First-principles data

Within r2SCAN+rVV10, RbSn2BrCl4 (space group I4/mcm) is found to have a volume per atom of 29.6 A^3/atom.
LiNiO2 (space group P21/c) was studied in PBEsol+DMFT, where its largest long-lived d-shell local moment in the paramagnetic state equals 0.991 μ_B and its maximum equal-time d-shell moment equals 1.348 μ_B.
In4GaP2Sb3 (space group R3m) (on the lattice of In4GaAs2Sb3) was studied in PBEsol, where its lowest ω_opt(Γ) (< 0 if imaginary) equals 27.83 cm⁻¹.
orthorhombic SrAg3F6 (space group Cmmm, No. 65) was studied in r2SCAN (remark: elastically unstable), where its crystal density equals 5.18 g cm⁻³.
119Sn Mössbauer spectroscopy of tetragonal Mn2Co4Sn2C (space group I4/mmm, No. 139) was studied in r2SCAN, where its Sn isomer shift δ (vs. CaSnO3 or SnO2) equals 1.37 mm/s, its quadrupolar splitting for Sn equals -0.43 mm/s, its electric field gradient (EFG) Vzz at tin nuclei equals 5.24 ×10²¹ V/m² and its EFG asymmetry (Sn) equals 0.00.
Within r2SCAN+rVV10, Be2Te7Cl6 (space group Pnnm) is found to have a B/G ratio of 2.65, a longitudinal elastic wave velocity (vl) of 2.79 km s⁻¹, a shear wave velocity of 1.40 km s⁻¹, an average elastic wave velocity vm of 1.57 km s⁻¹, a θ_Debye of 152 K and a κph,min of 0.33 W/m-K.
tetragonal Pd12InSn3 (space group P4/mmm, No. 123) was studied in r2SCAN, where its ρλ along the worst axis equals 23.3 ×10⁻¹⁶ Ω m².
Hf2NbGe (space group P4/mmm) was studied in PBEsol, where its bulk modulus equals 141 GPa.
Within r2SCAN+rVV10, amorphous indium zinc tin oxide (Zn/(In+Zn+Sn) = 0.3, Sn/(In+Zn+Sn) = 0.25) (remark: a learned potential made the glass) is found to have a mass per unit volume of 6.459 g cm⁻³, a Young modulus of 104 GPa, an average cation coordination of 5.26, an average bond length of 2.089 Å and a ΔE_form of -1.72 eV per atom.
orthorhombic Be2AlO2N (space group Cmc2_1, No. 36) was studied in r2SCAN, where its net magnetization equals 0.00 μB/atom.
Y8SiBi3Te4 (space group R-3m) was studied in r2SCAN+rVV10, where its D(EF) equals 0.39 per eV per atom.
Within r2SCAN, PdGaAl (space group F-43m) is found to have an ε2^inter(0.5 eV) of 23, an ε2^inter(0.75 eV) of 21, an ε2^inter(1 eV) of 17, an ε2^inter(1.25 eV) of 7.8, an ε2^inter(1.5 eV) of 4.4 and an ε2^inter(2 eV) of 2.3.
Within r2SCAN, AlGaV2O8 (space group C2/m) (remark: without LO-TO splitting) is found to have a highest Γ-point phonon frequency of 978 cm⁻¹.
Within PBEsol, rhombohedral ordered Hf0.5Zr0.5RhAs (space group R3m, No. 160) (remark: doubtful) is found to have an average high-frequency dielectric constant of 17.07 and a n_avg (long-wavelength limit, mean over directions) of 4.131.
Within r2SCAN, monoclinic Ag3Mg2P5O16 (space group P2/c, No. 13) is found to have a me* at 6° from [10−1] of 0.56 m₀, a me* (21° from [100]) of 0.58 m₀ and an effective mass of electrons along the crystallographic b axis of 0.62 m₀.
monoclinic C8H6FKO3 (space group P2_1/c, No. 14) was studied in HSE06, where its calculated Eg (monolayer) equals 4.71 eV.
Within MACE-MPA-0 (machine-learned potential), rhombohedral Sr2PdCu (space group R3m, No. 160) is found to have a bulk modulus of 20 GPa.
Within r2SCAN+U+rVV10, trigonal Rb6Mn3Cl14 (space group P3, No. 143) is found to have a distance to the convex hull of 60 meV per atom and a crystal density of 2.68 g cm⁻³.
orthorhombic Ba3(O2)4 (space group Fmmm, No. 69) was studied in r2SCAN, where its volume per atom equals 16.7 A^3/atom.
triclinic Mo8FeW (space group P-1, No. 2) was studied in r2SCAN (remark: not the ground state), where its lowest ω_opt(Γ) (< 0 if imaginary) equals 139.1 cm⁻¹.
Ga_Fe (site 1 of 2) in monoclinic Cs7Fe4F15 (space group P2_1/c, No. 14) (1 in 8) was studied in PBEsol+SOC, where its total magnetic moment per cell equals 26.98 μ_B, its largest atomic spin magnetic moment equals 3.591 μ_B and its maximum absolute site-resolved orbital moment m_orb equals 0.133 μ_B.
monoclinic copper nickel tin sulfide (space group C2, No. 5) was studied in r2SCAN, where its DOS(EF) (with SOC) equals 0.11 per eV per atom.
Within LDA, orthorhombic RbAsH2 (space group Imm2, No. 44) is found to have a lowest ω_opt(Γ) (< 0 if imaginary) of 72.38 cm⁻¹.
cuprite Cu2O (110) covered by half-Heusler LiAlSi (110) was studied in r2SCAN+rVV10, where its smallest cross-interface atomic separation equals 1.82 Å.
Within r2SCAN, hexagonal Ho2RhSi3 (space group P6_3/mmc, No. 194) is found to have a λep of 0.25, a relative contribution of the three lowest phonon branches to λ of 5 %, a superconducting transition temperature neglecting 4f magnetic moments of 0.00 K, an anisotropic superconducting Tc neglecting 4f magnetic moments of 0.00 K, a γ (with electron-phonon mass enhancement) of 4.1 mJ/(K² mol of formula units) and a total density of states at EF (spin up + spin down) of 0.23 per eV per atom.
delafossite copper scandium oxide (space group R-3m, No. 166) was studied in r2SCAN, where its ΔEf equals -2.59 eV per atom.
Within r2SCAN, monoclinic K3VO2(SO4)2 (space group P2_1, No. 4) is found to have an electric field gradient (EFG) Vzz at vanadium nuclei of -6.56 ×10²¹ V/m², an EFG asymmetry (V) of 0.23, a size of the V NMR quadrupolar coupling CQ of 8.25 MHz and a position of the highest-frequency peak in the vanadium NQR spectrum of 1.76 MHz.
Within r2SCAN, monoclinic La8Ru2C (space group C2/m, No. 12) is found to have a crystal density of 6.49 g cm⁻³.
Within r2SCAN, V_Ti^{×} in orthorhombic titanium monoboride (space group Pnma, No. 62) (Ti-rich) is found to have a formation energy before relaxation of 5.33 eV and a change in total magnetization of 0.0 μ_B.
Within PBEsol, CaRu2Ga3 (space group P6/mmm) (remark: without LO-TO splitting) is found to have a highest Γ-point phonon frequency of 275 cm⁻¹.
Within r2SCAN, Ba3CaPt (space group P41) is found to have a calculated electronic band gap of 0.00 eV.
Within r2SCAN, orthorhombic MgIn6Ga2 (space group Immm, No. 71) is found to have an intraband plasma frequency of 7.27 eV, a root-mean-square Fermi velocity of 11.1 ×10⁵ m/s, a ρλ of 11.1 ×10⁻¹⁶ Ω m², a smallest principal plasma frequency of 6.54 eV, a largest intraband plasma frequency of 8.01 eV and a resistivity–mean free path product along the best axis of 9.68 ×10⁻¹⁶ Ω m².